With DFT-HSE06, we obtain for GaGeAsTe (space group R3m) a calculated electronic band gap of 0.6 eV.
With rVV10, we obtain for GaBrI2 (space group C2/m) (at 4.5 GPa) a lowest optical phonon frequency at Γ (imaginary shown as negative) of 23.27 cm⁻¹.
Calculations on PbHg₄S₅ (space group I4/mmm) (at the lattice parameters of PbCd₄S₅) with N12 yield a density of electronic states g(E) within roughly 0.2 eV on either side of the Fermi level of 0.257 states/eV per atom.
With r2SCAN+rVV10, we obtain for KZnSb (space group P-6m2) a K 3p orbital occupancy per atom of 6.0, a VBM-referenced center of mass of the occupied K 3p partial DOS of -14.67 eV, a Zn 3d orbital occupancy per atom of 10, a VBM-referenced center of mass of the occupied Zn 3d partial DOS of -7.33 eV, a Sb 5s orbital occupancy per atom of 1.8 and a VBM-referenced center of mass of the occupied Sb 5s partial DOS of -9.09 eV.